Calculated properties

At the r2SCAN meta-GGA level, the (001) surface plane of weberite-type La3TaO7 (space group #63) (top layer La2O3, then 2 O, from the bulk band edges) shows a surface ionization potential (IP) of 4.22 eV.

According to r2SCAN meta-GGA, La2MgGa2 (space group P4/mbm) has a mean atomic volume of 27.1 Å^3/atom.

At the HSE06 hybrid DFT level, MgSn2Te3 (space group #70) shows a computed energy gap of 0.70 eV.

At the r2SCAN+rVV10 level, GaTeF (space group Pnnm) shows a single-crystal elastic constant C44 of 12.7 GPa, a single-crystal elastic constant C55 of 27.5 GPa and a single-crystal elastic constant C66 of 11.5 GPa.